DFT results

compound, space group, theory, remark, result
"glassy BCH (atomic ratio B:C:H = 10:64:26, ρ = 2.076 g/cm³)", -, r2SCAN+rVV10, a learned potential made the glass, Young's modulus 210.491 GPa; average atomic coordination 3.375; avg. bond length 1.491 Å; energy of formation 0.286 eV atom⁻¹; hydrostatic pressure 5.357 GPa
"glassy silicon-carbon-nitrogen (54 at.% Si, 5 at.% C and 41 at.% N, ρ = 2.751 g/cm³)", -, r2SCAN+rVV10, a learned potential made the glass, Young's modulus 207 GPa; avg. bond length 1.898 Å; energy of formation -0.635 eV atom⁻¹; hydrostatic pressure -4.3 GPa
"glassy SiNH (atomic ratio Si:N:H = 65:25:10, ρ = 2.243 g/cm³)", -, r2SCAN+rVV10, a learned potential made the glass, Young's modulus 116.434 GPa; average atomic coordination 3.679; avg. bond length 2.097 Å; energy of formation -0.283 eV atom⁻¹; hydrostatic pressure -3.298 GPa
"glassy CH (atomic ratio C:H = 64:36, ρ = 2.627 g/cm³)", -, r2SCAN+rVV10, a learned potential made the glass, Young's modulus 455.142 GPa; average atomic coordination 3.766; avg. bond length 1.499 Å; energy of formation 0.317 eV atom⁻¹; hydrostatic pressure 29.931 GPa
ScNbN2, R-3m, GGA-PBEsol, -, Young's modulus 416 GPa